Calculated properties

[MACE-MPA-0 (machine-learned potential)] GaSc3Y2N6 in C2/m: cell volume V = 298.4 Å³, number of formula units Z = 2